When the 119Sn Mössbauer spectrum of Rb2SnS3 [C2/m] is calculated with r2SCAN+rVV10, the Sn isomer shift relative to CaSnO3 or SnO2 is 1.29 mm/s, the quadrupole splitting ΔEQ of Sn is 1.32 mm/s, the Vzz(Sn) is -14.2 ×10²¹ V/m² and the EFG asymmetry parameter η at the Sn site is 0.88.
We ran r2SCAN meta-GGA on In7Cr9S24 [Cm] and found that its average Bader volume of In is 17.4 Å3, its average Bader volume of Cr is 9.8 Å3 and its average Bader volume of S is 25.8 Å3.
When Lu vacancy in Na2LuMoO4(PO4) [Ibca] is calculated with r2SCAN with HSE06 band edges (remark: further charges may be stable), the number of singly occupied orbitals in the +2 charge state is 1, the number of singly occupied orbitals in the +1 charge state is 2, the number of singly occupied orbitals in the -2 charge state is 1 and the number of singly occupied orbitals in the -3 charge state is 0.00.
We ran PET-MAD-S 1.6 (machine-learned potential) on KGaO2 [P-3m1] and found that its shear modulus (VRH average) is 59.55 GPa, its isotropic Young's modulus in the Voigt–Reuss–Hill (VRH) scheme is 153.2 GPa, its second-order elastic constant C11 is 238.2 GPa, its second-order elastic constant C12 is 89.71 GPa, its second-order elastic constant C13 is 32.22 GPa and its second-order elastic constant C33 is 291.7 GPa.
We ran N12 on an As atom occupying a Mg lattice site (As_Mg) (6-fold site) in tetragonal magnesium orthotitanate (sublattice concentration 1/8) and found that its total spin magnetic moment of the cell is 1 Bohr magnetons and its maximum atom-resolved spin moment is 0.448 Bohr magnetons.
When the Mg-H pair (Mg_Cu–H_i) in cuprous oxide [Pn-3m] is calculated with HSE06 hybrid DFT (remark: the host may rearrange around Mg_Cu–H_i(0)), the M_tot (q = 0) is 0 Bohr magnetons.
We ran Boltzmann equation in the hybrid HSE06 on β-chromium phosphate (remark: without scattering by spins) and found that its lattice thermal conductivity anisotropy ratio κ_max/κ_min at room temperature (BTE, HSE06) is 1.34, its lattice thermal conductivity along the least conductive direction at room temperature (BTE, HSE06) is 27.22 W/mK and its mean phonon thermal conductivity at room temperature from Boltzmann transport with the HSE06 hybrid functional is 30.75 W/mK.
When Mn3Al2B2 [Cmmm] is calculated with r2SCAN meta-GGA, the second-order elastic constant C11 is 283 GPa, the second-order elastic constant C12 is 89.2 GPa, the second-order elastic constant C13 is 75.0 GPa, the second-order elastic constant C22 is 198 GPa, the second-order elastic constant C23 is 78.3 GPa and the second-order elastic constant C33 is 144 GPa.
When RbCo3O6 [C2/m] (+2% isotropic strain within the (010) plane) is calculated with PBEsol+SOC, the near-Fermi-level density of states (DOS, window half-width ≈ 0.2 eV) is 0.671 states/eV per atom, the maximum atom-resolved spin moment is 0.546 Bohr magnetons and the magnitude of the largest atomic orbital magnetic moment is 0.065 Bohr magnetons.
When Ir2MnAl [P4/mmm] is calculated with r2SCAN meta-GGA, the 5d-projected electron count per Ir site in the occupied bands is 8.2, the centroid of the occupied Ir 5d PDOS (EF = 0) is -3.35 eV, the 3d-projected electron count per Mn site in the occupied bands is 5.5, the centroid of the occupied Mn 3d PDOS (EF = 0) is -3.00 eV, the 3p-projected electron count per Al site in the occupied bands is 2.3 and the centroid of the occupied Al 3p PDOS (EF = 0) is -4.90 eV.
We ran r2SCAN meta-GGA on SrY3Te4 [R3m] and found that its ratio of the second-largest to the largest principal plasma energy is 1, its planar-surface αs is 57 %, its visible light transmittance of a film 200 nm thick is 4 %, its −ε′/ε″ (555 nm) is 0.00, its reflectance at 555 nm is 11 % and its polarization contrast in reflectance at 555 nm is 9 points.
When Sc2Mg3Ag4 [P-3m1] is calculated with r2SCAN meta-GGA, the DOS at the Fermi level is 0.57 per eV per atom.
When Ti4GaC3 MAX phase is calculated with r2SCAN meta-GGA, the ΔEf is -0.94 eV per atom.
When GaSiPS [P3m1] is calculated with r2SCAN and r2SCAN+rVV10, the largest component of the Pockels tensor is 0.84 pm/V, the largest product of the cubed refractive index and the Pockels coefficient is 15.7 pm/V and the highest n³r normalized by the relative permittivity in the field direction is 1.87 pm/V.
When CsNa3P4O12·4H2O [Imm2] is calculated with r2SCAN meta-GGA, the powder SHG coefficient is 0.43 pm/V, the maximum SHG coefficient d for parallel pump and harmonic polarizations is 0.70 pm/V and the Miller's delta is 0.246 pm/V.
When YCuO3 [Pbcm] is calculated with r2SCAN meta-GGA, the one-dimensional rms displacement of Y atoms at 0 K is 0.035 angstrom, the one-dimensional rms displacement of Cu atoms at 0 K is 0.036 angstrom and the one-dimensional rms displacement of O atoms at 0 K is 0.054 angstrom.